Crystal, Symmetry, System, Functional, Remark, Result
(100)-oriented orthorhombic ordered Mg0.75Hg0.25S surface, Pmn21, "top layer Mg2S2, then MgHgS2, from the bulk band edges", r2SCAN meta-GGA, -, surface ionization energy 6.5 eV
(100)-oriented tetragonal Ba2TiSe4 surface, I4/mmm, 9.8 Å film, r²SCAN+SOC, -, surface ionization energy 4.4 eV
(10-1)-oriented monoclinic TeOF2 surface, P21, "top layer F, then F, 2 Te and O, from the bulk band edges", HSE06 hybrid DFT, -, surface ionization energy 8.7 eV
(001)-oriented monoclinic CaLaAl3O7 surface, P21, "top layer O, then LaAlO, from the bulk band edges", r2SCAN meta-GGA, -, surface ionization energy 7.1 eV
(103)-oriented tetragonal Ag3InGa2Se6 surface, I-4, "top layer 3 Ag, then Se, from the bulk band edges", HSE06 hybrid DFT, -, surface ionization energy 5.8 eV
(110)-oriented pyrochlore yttrium hafnate surface, Fd-3m, -, r2SCAN meta-GGA, -, surface ionization energy 5.8 eV
(0001)-oriented 1T-vanadium dichloride surface, -, "top layer Cl, then V, from the bulk band edges", r²SCAN+U+rVV10, -, surface ionization energy 6.0 eV
(01-12)-oriented rhombohedral MgRhF6 surface, R-3, "top layer a half layer of F, then 2 F and MgRh, from the bulk band edges", HSE06 hybrid DFT, -, surface ionization energy 10.3 eV
SrS3, -, "(100) film, about 13 Å thick", BEEF-vdW, -, ionization energy 5.7 eV
(10-14)-oriented rhombohedral BiAl(BO3)2 surface, R-3, -, r2SCAN meta-GGA, -, surface ionization energy 6.7 eV
TmAgW2O8, P2/c, (010) surface, r2SCAN meta-GGA, 4f levels left out, surface ionization energy 6.4 eV
Hf3Ni4Sb4, I-42m, "(101) surface, ending in Sb over Ni, from the bulk band edges", HSE06 hybrid DFT, -, surface ionization energy 4.9 eV